Calculated properties

Formula  Space group  Theory  Rh–Rh nearest-neighbor distance [Å]  Nearest-neighbour bond length d(Nb–Mo) [Å]  Nearest-neighbour bond length d(Nb–Rh) [Å]
Nb₄MoRh₅  #47  r²SCAN  2.72  2.74  2.76